DFT results

## Y5In3 (P63/mcm)
r2SCAN results
remark: the magnetic order is undecided
total spin moment: 0.33 μB/formula unit

## TlBa4Cu3O8 (I4/mmm, #139)
r2SCAN results
total spin moment: 0.00 μB/formula unit

## MnFeP2 (Pmc21, #26)
r2SCAN results
remark: other calculations of this phase find no net moment
total spin moment: 1.86 μB/formula unit

## FeScSe3 (P-1, #2)
r²SCAN+rVV10 results
total spin moment: 0.00 μB/formula unit

## Y2CuAl3 (Cm)
r2SCAN results
total spin moment: 0.54 μB/formula unit

## CaC2 (I4/mmm, #139)
r²SCAN+rVV10 results
total spin moment: 0.00 μB/formula unit

## Ba2FeNiO6 (P4/mmm)
PBE results
total spin moment: 5.15 μB/formula unit

## Ni2HfSnO6 (R3, #146)
LDA+U results
remark: other calculations of this phase find no net moment
total spin moment: 4.0 μB/formula unit

## LiCuAl2 (Fm-3m, #225)
r2SCAN results
total spin moment: 0.00 μB/formula unit

## Rb3TmS3 (C2/m)
r2SCAN results
remark: 4f moments left out
total spin moment: 0.00 μB/formula unit

## RbNp(PO4)2 (C2/m)
r2SCAN results
total spin moment: 2.00 μB/formula unit

## Mg5O3 (R-3m, #166)
r2SCAN results
total spin moment: 0.00 μB/formula unit

## HgMn6S7 (I-4m2, #119)
LAK results
remark: another spin order may be lower
total spin moment: 30.00 μB/formula unit

## Ba4Sn2Bi5 (P2/m)
r2SCAN results
total spin moment: 0.00 μB/formula unit

## Rh3Be2Ge (P-3m1, #164)
r2SCAN results
total spin moment: 0.00 μB/formula unit

## K2Zn3S4 (Ibam)
r2SCAN results
total spin moment: 0.00 μB/formula unit

## Hf15NbGe16 (Cm, #8)
LDA results
total spin moment: 0.00 μB/formula unit

## Th2SbON (P3m1, #156)
r²SCAN+rVV10 results
total spin moment: 0.00 μB/formula unit

## Na2PtHgBi2 (I-42d, #122)
r2SCAN results
total spin moment: 0.00 μB/formula unit

## Li5Cu9S9 (P3m1, #156)
PBEsol results
total spin moment: 0.00 μB/formula unit

## Ba2ZrMnO6 (Fm-3m, #225)
SCAN results
remark: not the ground state
total spin moment: 3.0 μB/formula unit

## Sc4MgZr (C2/m, #12)
r2SCAN results
total spin moment: 0.00 μB/formula unit

## NaBaTiNbO6 (F-43m, #216)
r2SCAN results
total spin moment: 0.00 μB/formula unit

## CsGdTe3O8 (R-3, #148)
r2SCAN results
total spin moment: 7.00 μB/formula unit